DFT results

formula; symmetry; theory; result
ScNiCu; Cmcm; r2SCAN; "cell volume V (Z = 4) 174.1 Å³; volume per atom 14.51 Å³"
orthorhombic CsCaBr3; Cmcm, No. 63; r2SCAN+D3(BJ); "cell volume V 704.5 Å³; number of atoms in the cell 20"
rhombohedral LaZnSbN; R3m, No. 160; HSE06; cell volume V (hexagonal axes, Z = 3) 277.6 Å³
PbHSeBr; P63mc; N12; "cell volume V (Z = 2) 231.8 Å³; volume per atom 28.98 Å³"